First-principles data

Crystal & Space group & Method & Result \\
\hline
La4IrSn & P21/m & r2SCAN meta-GGA & number of electrons in occupied 5s states per Sn atom 1.4; occupied Sn 5s band centre relative to EF -6.98 eV; number of electrons in occupied 5p states per Sn atom 3.0; occupied Sn 5p band centre relative to EF -1.59 eV \\
GeSc5Se5 & No. 12 & r2SCAN meta-GGA & number of electrons in occupied 3d states per Sc atom 1.8; occupied Sc 3d band centre relative to EF -3.33 eV; number of electrons in occupied 4s states per Ge atom 1.4; occupied Ge 4s band centre relative to EF -8.85 eV; number of electrons in occupied 4p states per Ge atom 3.4; occupied Ge 4p band centre relative to EF -2.21 eV \\